Simulation summary

1. face-centered cubic Au(100) on cubic HgF₂(100), coincidence cell 4: r²SCAN+rVV10 minimum distance across the interface d_min 2.20 Å, interface dipole -2.41 eV